DFT (PBEsol) gives Ti5Ru3 in P4/mmm, No. 123 a wavenumber of the lowest-lying optical phonon at the Brillouin zone centre (negative if imaginary) of 86.00 cm^-1.